Compound	Space group	Case	Method	Result
trigonal Na$_{2}$BaMgP$_{2}$O$_{8}$	P$\bar{3}$	electrons	HSE06 with spin–orbit coupling	Seebeck coefficient α for a doping density of 1e+18/cm³ at 300 K -393 uV/K; Seebeck coefficient α for a doping density of 1e+19/cm³ at 300 K -204 uV/K; Seebeck coefficient α for a doping density of 1e+20/cm³ at 300 K -64 uV/K
monoclinic TiBa$_{2}$S$_{4}$	P2$_{1}$/m	substitutional N on the S site, 4f site at (-0.01, 0.01, 0.72)	r2SCAN+rVV10 with HSE06 band edges	no. of unpaired e⁻ (charge +2) 1; no. of unpaired e⁻ (charge +1) 0.00; no. of unpaired e⁻ (charge -1) 0.00
monoclinic ordered CuBSe$_{0.5}$S$_{1.5}$	C2	H at an interstitial site, at the allowed chemical potentials that minimize its formation energy	r2SCAN with HSE06 band edges	defect formation enthalpy with the Fermi energy at midgap 1.87 eV
tetragonal Y$_{4}$GeBi$_{2}$	I$\bar{4}$2d	-	r2SCAN+rVV10	bulk modulus B 66 GPa